Simulation summary

## La2CoRhN (space group P4/mmm)
r2SCAN results
slope of ln(magnetic moment) vs. ln(volume): 0.90
bulk modulus: 107 GPa

## Ca10(PO4)6S (space group P-3, no. 147), T = 300 K
r2SCAN results
phonon thermal conductivity in the a direction inside one 100 nm grain: 1.1 W m-1 K-1
single-grain lattice thermal conductivity κ_l (b axis, 100 nm grain): 1.1 W m-1 K-1
phonon thermal conductivity in the c direction inside one 100 nm grain: 1.6 W m-1 K-1

## TiAl6 (space group C2/m)
r2SCAN results
average Ti-site bond length (12 nearest neighbors): 2.817 angstrom

## tetragonal tantalum arsenide (001)/triclinic HZO(101) [baddeleyite (-101)] interface
r²SCAN+rVV10 with HSE06 band edges results
remark: this method failed a lab check: a barrier's change between two metals on one substrate
φ_Bn: 0.823 eV
φ_Bp: 4.55 eV

## hexagonal cadmium sulfide (10-10) on top of orthorhombic dicalcium germanide (001)
r²SCAN+rVV10 with HSE06 band edges results
valence band discontinuity ΔE_v (positive if higher in CdS): -2.46 eV
conduction band discontinuity ΔE_c (positive if higher in CdS): -0.96 eV

## LiPdGaF6 (space group P-31c, no. 163)
r2SCAN results
electric field gradient V_zz at Li: -0.036 ×10²¹ V/m²
quadrupole asymmetry parameter for lithium: 0.00
size of the Li NMR quadrupolar coupling C_Q: 0.035 MHz
maximum lithium nuclear quadrupole resonance (NQR) frequency: 0.017 MHz
electric field gradient V_zz at Ga: 1.00 ×10²¹ V/m²
quadrupole asymmetry parameter for gallium: 0.00

## W2MoSe2S4 (space group P3m1, no. 156)
r2SCAN results
powder d_eff: 3.03 pm/V
largest second-harmonic generation d coefficient for all-parallel polarisations: 4.47 pm/V
Miller's rule coefficient Δ: 0.003 pm/V

## K4Pb9 (space group P21/m)
r2SCAN results
effective electron mass at 6° to the a* axis: 0.68 m_e
electron mass parallel to the b-axis: 0.83 m_e
electron effective mass along a direction 6° from [001]: 1.2 m_e